Q: What does r²SCAN give for Fe<sub>5</sub>NiIr<sub>4</sub> (space group P4/mmm)?
A: The plasma frequency is 3.53 eV, the rms Fermi velocity is 4.09 ×10⁵ m/s, the resistivity times mean free path is 17.4 ×10⁻¹⁶ Ω m², the lowest plasma frequency is 3.36 eV, the highest plasma frequency is 3.62 eV and the resistivity times mean free path along best axis is 16.8 ×10⁻¹⁶ Ω m².